Calculated properties

* FeO3V (R32, No. 155), start: HSE06: G₀W₀@HSE06 G₀W₀(HSE06) fundamental gap 1.43 eV, G0W0/HSE06 lowest spin-allowed direct bandgap 1.61 eV, CBM exchange splitting (G0W0, HSE06 starting point) 1.66 eV, splitting between majority- and minority-spin valence band edges in HSE06-based G0W0 1.86 eV